{"formula": "α-CaF2", "lab value": "density 3.2 g/cm³ (fluorite), bulk modulus 82 GPa, heat capacity 66.9 J/(mol K) (fluorite, single crystal, 296.5 K)", "xc": "r2SCAN", "density ρ at T = 300 K [g/cm3]": 3.16, "static bulk modulus [GPa]": 90, "bulk modulus at 0 K [GPa]": 86, "bulk modulus at 300 K [GPa]": 83, "Cp at 300 K [J/(mol K)]": 67.5, "gravimetric heat capacity (T = 300 K) [J g⁻¹ K⁻¹]": 0.865}
{"formula": "epsilon-Ag2V4O11", "sg": "C2/m", "xc": "r2SCAN", "density ρ at T = 300 K [g/cm3]": 4.77, "static bulk modulus [GPa]": 75, "bulk modulus at 0 K [GPa]": 74, "bulk modulus at 300 K [GPa]": 73, "Cp at 300 K [J/(mol K)]": 328, "gravimetric heat capacity (T = 300 K) [J g⁻¹ K⁻¹]": 0.552}